crystal; space group; theory; result
tetragonal AgCu₃; #123; r²SCAN; "shortest Cu–Cu distance 2.48 Å; minimum copper–silver bond distance d_min 2.72 Å"
tetragonal ZnMn₃La₂Ge₄; #115; r²SCAN; "minimum manganese–germanium bond distance d_min 2.55 Å; minimum zinc–germanium bond distance d_min 2.55 Å; minimum lanthanum–germanium bond distance d_min 3.26 Å"
orthorhombic GaGd₄SbS₉; #41; r²SCAN; "minimum gallium–sulfur bond distance d_min 2.27 Å; minimum antimony–sulfur bond distance d_min 2.45 Å; minimum gadolinium–sulfur bond distance d_min 2.71 Å"
vacancy-ordered double perovskite CrCs₂I₆; -; r²SCAN+U+rVV10; "minimum chromium–iodine bond distance d_min 2.74 Å; minimum cesium–iodine bond distance d_min 4.00 Å"
triclinic C₁₄H₁₂N₂O; #2; r²SCAN+rVV10; "minimum carbon–hydrogen bond distance d_min 1.08 Å; minimum carbon–nitrogen bond distance d_min 1.29 Å; minimum carbon–oxygen bond distance d_min 1.36 Å; shortest C–C distance 1.37 Å"
cubic CaK₆I₈; #225; r²SCAN+rVV10; "minimum calcium–iodine bond distance d_min 3.16 Å; minimum potassium–iodine bond distance d_min 3.48 Å"
Ba2MgH6; P-3m1; r²SCAN; "minimum magnesium–hydrogen bond distance d_min 1.97 Å; minimum barium–hydrogen bond distance d_min 2.74 Å"
orthorhombic RuLa₃Sb; #62; r²SCAN+rVV10; "minimum lanthanum–ruthenium bond distance d_min 2.46 Å; minimum lanthanum–antimony bond distance d_min 3.37 Å"
tetragonal CdPt₂Ce₂; #127; r²SCAN; "minimum cerium–platinum bond distance d_min 2.91 Å; minimum platinum–cadmium bond distance d_min 3.06 Å"
orthorhombic NbAg₃Te₂Se₂; #35; r²SCAN+rVV10; "minimum niobium–selenium bond distance d_min 2.47 Å; minimum silver–selenium bond distance d_min 2.61 Å; minimum silver–tellurium bond distance d_min 2.71 Å"
trigonal PdLiRbF₆; #149; r²SCAN; "minimum palladium–fluorine bond distance d_min 1.92 Å; minimum lithium–fluorine bond distance d_min 2.04 Å; minimum rubidium–fluorine bond distance d_min 2.77 Å"
rhombohedral Mg₁₅Ca₂Ba₂; #166; r²SCAN; "shortest Mg–Mg distance 3.09 Å; shortest Ca–Ca distance 3.25 Å; minimum barium–calcium bond distance d_min 3.75 Å"
hexagonal Zn₃AuIr₂Zr₃; #189; r²SCAN; "minimum gold–zinc bond distance d_min 2.62 Å; minimum iridium–zinc bond distance d_min 2.69 Å; minimum zirconium–iridium bond distance d_min 2.79 Å"
monoclinic V₂SrSbO₈; #12; r²SCAN+U; "minimum vanadium–oxygen bond distance d_min 1.65 Å; minimum antimony–oxygen bond distance d_min 2.02 Å; minimum strontium–oxygen bond distance d_min 2.57 Å"
cubic FeNaFr₂F₆; #225; r²SCAN+U; "minimum iron–fluorine bond distance d_min 1.97 Å; minimum sodium–fluorine bond distance d_min 2.47 Å; minimum francium–fluorine bond distance d_min 3.15 Å"
rhombohedral PuRb₆O₆; #148; r²SCAN+U; "minimum plutonium–oxygen bond distance d_min 2.11 Å; minimum rubidium–oxygen bond distance d_min 2.73 Å"
monoclinic AlMn₃KO₈; #8; r²SCAN+U; "minimum manganese–oxygen bond distance d_min 1.82 Å; minimum aluminum–oxygen bond distance d_min 1.86 Å; minimum potassium–oxygen bond distance d_min 2.82 Å"
orthorhombic CrLa₂N₄; #62; r²SCAN; "minimum chromium–nitrogen bond distance d_min 1.71 Å; minimum lanthanum–nitrogen bond distance d_min 2.46 Å"
monoclinic AlAu₃La₃; #12; r²SCAN; "minimum gold–aluminum bond distance d_min 2.54 Å; shortest Au–Au distance 3.02 Å; minimum lanthanum–gold bond distance d_min 3.17 Å"
hexagonal Zn₃PtRh₂Y₃; #189; r²SCAN; "minimum platinum–zinc bond distance d_min 2.64 Å; minimum rhodium–zinc bond distance d_min 2.72 Å; minimum yttrium–rhodium bond distance d_min 2.90 Å"
hexagonal In₃Sc₅Sr; #193; r²SCAN; "minimum scandium–indium bond distance d_min 2.86 Å; shortest Sc–Sc distance 3.26 Å; shortest Sr–Sr distance 3.26 Å"
ZnPdGaO4; C2/m; r²SCAN; "minimum gallium–oxygen bond distance d_min 1.91 Å; minimum zinc–oxygen bond distance d_min 1.92 Å; minimum palladium–oxygen bond distance d_min 2.03 Å"
Nb6FeRu; I4/mmm; r²SCAN; "minimum niobium–iron bond distance d_min 2.76 Å; minimum niobium–ruthenium bond distance d_min 2.76 Å; shortest Nb–Nb distance 2.81 Å"
TlAgZnF6; P-31c; r²SCAN; "minimum zinc–fluorine bond distance d_min 2.04 Å; minimum thallium–fluorine bond distance d_min 2.18 Å; minimum silver–fluorine bond distance d_min 2.45 Å"